tetragonal InAl4As5 [I-4] | r²SCAN+rVV10 | volume per atom: 24 Å^3/atom
monoclinic Cs2Mg2Te3 [C2/m] | r²SCAN+rVV10 | volume per atom: 40 Å^3/atom
tetragonal TiCrNi14 [P4/mmm] | r2SCAN meta-GGA | volume per atom: 11 Å^3/atom
tetragonal CuMgIn2Te4 [I-42m] | r²SCAN+rVV10 | volume per atom: 33 Å^3/atom